DFT results

r2SCAN+rVV10 run on La2C6Sb (space group P-3m1) finished: volume of the conventional unit cell = 142.7 Å³, number of formula units Z = 1